Simulation summary

We ran hybrid DFT (HSE06) on trirutile-type Al₂TeO₆(100) surface (3 O termination above Al₂Te, from the bulk band edges) and found that its surface electron affinity is 5.46 eV.
We ran hybrid DFT (HSE06) on Sr₃Si₂As₄(001) surface (No. 15) (Si termination above As, from the bulk band edges) and found that its surface electron affinity is 2.89 eV.